compound & space group & method & formation energy per atom [eV/atom] \\
\hline
Ni$_{2}$SrP$_{2}$ & I4/mmm & r2SCAN & -0.87 \\
SnAuLa & P6$_{3}$/mmc & r2SCAN & -0.93 \\
Pt$_{2}$Ir$_{3}$Ni$_{4}$Ta$_{3}$ & P$\bar{1}$ & r2SCAN & -0.56 \\
Fe$_{2}$O(SO$_{4}$)$_{2}$(OH)·H$_{2}$O & P1 & r2SCAN+U & -1.35 \\
InSbSe & P3m1 & r2SCAN+rVV10 & -0.41 \\
Al$_{2}$LaGe$_{2}$ & P$\bar{3}$m1 & PET-OMat-S (machine-learned potential) & -0.49 \\
Cu$_{2}$BiLaSe$_{4}$ & P3m1 & r2SCAN & -0.87 \\
HgZn2Te3 & I-4m2 & PET-OMat-S (machine-learned potential) & -0.36 \\
Ga$_{2}$InP$_{2}$As & P3m1 & PBEsol & -0.28 \\
OsC$_{2}$ & Pmmn & PET-OMAD-S (machine-learned potential) & 0.95 \\
PtY$_{2}$Se$_{2}$ & P$\bar{3}$m1 & r2SCAN & -1.53 \\
CuThLiP$_{2}$ & P$\bar{3}$m1 & r2SCAN & -1.05 \\